Crystal & Space group & Case & Method & Remark & Result & observed \\
\hline
Ba7Mn4O15 & P2_1/c & - & r²SCAN+U & - & density 6.13 g/cm³; energy above competing phases -15 meV/atom & - \\
non-crystalline Ti0.36Ta0.26Y0.2Zr0.18O2.03 & - & - & r²SCAN+rVV10 & a learned potential made the glass & density 5.84 g/cm³ & - \\
InGa2As3 & I-4m2 & - & r²SCAN+rVV10 & - & density 5.46 g/cm³; energy above competing phases 21 meV/atom; cohesive energy 3.38 eV/atom & - \\
BaSn2O3 & C2/m & - & r²SCAN+rVV10 & - & density 5.98 g/cm³ & - \\
Ca2Al3Se6 & C2/m & - & r2SCAN & - & density 4.140 g/cm³; mean distance to the nearest neighbour 2.639 Å; lattice constant a 6.588 Å; lattice constant b 11.43 Å; lattice constant c 7.123 Å; β of the conventional cell 108.3 ° & - \\
Cd5HgS6 & P1 & - & rVV10 & - & density 5.745 g/cm³; mean distance to the nearest neighbour 2.519 Å; lattice constant a 4.071 Å; lattice constant b 7.032 Å; lattice constant c 10.35 Å; mean distance from Hg to its 2 nearest neighbours 2.459 Å & - \\
PbCrO4 & P2_1/c & - & r²SCAN+rVV10 & - & density 6.29 g/cm³; energy above competing phases 9 meV/atom; cohesive energy 4.83 eV/atom & density = 6.12 g/cm³ (monoclinic, 288 K), cohesive energy = 2519.2 kJ/mol (298.15 K, atomisation enthalpy at 298 K) \\
ScHf(CN2)2N & P3c1 & - & r²SCAN+rVV10 & - & density 4.62 g/cm³; energy above competing phases 58 meV/atom; cohesive energy 6.60 eV/atom & - \\
SnMoN2 & P2/m & - & r²SCAN+rVV10 & - & density 7.34 g/cm³; energy above competing phases 49 meV/atom; cohesive energy 5.09 eV/atom; states at Fermi level 0.13 per eV per atom & - \\
non-crystalline In0.46Sn0.31Si0.17Ge0.06O1.77 & - & - & r²SCAN+rVV10 & a learned potential made the glass & density 5.85 g/cm³ & - \\
amorphous Zn43In31Sn26 oxide & - & - & r²SCAN+rVV10 & a learned potential made the glass & density 6.373 g/cm³; Young's modulus 115 GPa; mean coordination of the cations 5.21; mean bond length 2.080 Å; formation energy -1.70 eV/atom & - \\
Ba2ScCrN4 & P-1 & - & r2SCAN & - & density 5.22 g/cm³; energy above competing phases 132 meV/atom; cohesive energy 5.04 eV/atom & - \\
HfTiO4 & P2/c & no spin & r2SCAN & - & density 7.26 g/cm³; cohesive energy 7.28 eV/atom & HfTiO4 (Pbcn): density = 7.21 g/cm³ \\
chalcopyrite BeSiAs2 & - & - & r2SCAN & - & density 4.10 g/cm³; energy above competing phases -118 meV/atom & - \\
In2Ga3As3S3 & Pmm2 & - & r²SCAN+rVV10 & - & density 4.69 g/cm³; energy above competing phases 35 meV/atom; cohesive energy 3.54 eV/atom & - \\
TiSe & P-6m2 & - & r2SCAN & - & density 6.16 g/cm³; energy above competing phases -21 meV/atom; cohesive energy 4.89 eV/atom; states at Fermi level 0.17 per eV per atom & - \\
Hf4BN2 & Imma & - & r2SCAN & - & density 12.78 g/cm³; energy above competing phases 51 meV/atom; cohesive energy 7.23 eV/atom; states at Fermi level 0.31 per eV per atom & - \\
Cu2HgSnTe2Se2 & C2 & - & r²SCAN+rVV10 & - & density 6.62 g/cm³; energy above competing phases 24 meV/atom; cohesive energy 3.07 eV/atom & - \\
KMnP4O12 & C2/m & - & r²SCAN+U & elastically unstable & density 2.59 g/cm³ & - \\
Mn3Ni9Cd8In & Pm & - & r2SCAN & - & density 8.12 g/cm³; energy above competing phases 136 meV/atom; cohesive energy 2.97 eV/atom; states at Fermi level 0.37 per eV per atom & - \\
ordered In0.75Ga0.25Sb & P-43m & - & r²SCAN+rVV10 & - & density 5.93 g/cm³; energy above competing phases 215 meV/atom; cohesive energy 2.74 eV/atom; states at Fermi level 0.33 per eV per atom & - \\
Ba3LaZr2Ti2N8 & Cm & - & r2SCAN & - & density 5.90 g/cm³; energy above competing phases 65 meV/atom; cohesive energy 5.84 eV/atom; states at Fermi level 0.27 per eV per atom & - \\
Ca11Bi2O11 & I4/mmm & - & rev-vdW-DF2 & - & density 4.67 g/cm³; energy above competing phases 54 meV/atom; states at Fermi level 0.07 per eV per atom & - \\
TaRuRhAl & F-43m & - & r2SCAN & - & density 11.6 g/cm³ & - \\